r2SCAN+rVV10 predicts that P63/mmc V2AlC(10-10) on P42/mnm TiO2(110) (remark: this method failed a lab check: work of separation) has a work of separation of 1.29 J m⁻².

PBE0 predicts that Al2SiTe [No. 122] (applied [001]–[100] shear of +2.25%) has a lowest zone-center optical phonon frequency (negative if imaginary) of 80.52 cm^-1.

r2SCAN predicts that Zr2CoAs [No. 11] has a net spin moment of 0.00 μB/atom.

phonons alone in PBEsol, with the spins held in order, at 300 K predicts that Mn3Sn2Ge [P6/mmm] has an electron MFP for e-ph scattering ℓe-ph(300 K) of 16.2 nm and a phonon-limited electrical resistivity at 300 K of 11.22 micro-ohm cm.